Computed values

NiCu$_2$SiO$_5$ (No. 12) | DFT-r2SCAN | largest spin moment on one atom 1.699 μB